## cinnabar-type CdTe [P3221]
MACE-MPA-0+D3(BJ) (machine-learned potential) results
unit cell volume: 183.9 Å³
number of formula units Z: 3
volume per atom: 30.65 Å³

## AlCo [R3̄m]
MACE-MPA-0 (machine-learned potential) results
unit cell volume (hexagonal axes): 73.17 Å³
number of atoms in the cell: 6

## Co₁₂Mo₂TiW [P6̄m2]
PBEsol results
unit cell volume: 176.5 Å³
number of formula units Z: 1

## Al₅TaTi₆ [Cmmm]
PBEsol results
unit cell volume (24 atoms): 383.6 Å³
volume per atom: 15.98 Å³

## BiO₃Sr [P2₁/c]
MACE-MPA-0 (machine-learned potential) results
unit cell volume (Z = 4): 319.9 Å³
volume per atom: 16.00 Å³

## BC₂N₂Sc [R3̄m]
r2SCAN results
unit cell volume (hexagonal axes): 224.1 Å³
number of formula units Z: 3

## LaPbRuSi [P2₁/m]
HSE06 results
unit cell volume: 177.1 Å³
number of formula units Z: 2

## AgAl₂LaPd₂ [P3̄m1]
r2SCAN+SOC results
unit cell volume (6 atoms): 116.8 Å³
volume per atom: 19.47 Å³

## LiCuBeSnS4 [I-4]
HSE06 results
unit cell volume (16 atoms): 303.5 Å³
volume per atom: 18.97 Å³

## ZnMn3O4 [P-1]
r2SCAN+U results
unit cell volume: 216.8 Å³
number of formula units Z: 2

## InAlGa2Sb4 [Amm2]
PET-OMAD-S (machine-learned potential) results
unit cell volume: 482.2 Å³
number of atoms in the cell: 16
volume per atom: 30.13 Å³

## Rb2S3 [Cmc21]
PBE results
unit cell volume (20 atoms): 642.3 Å³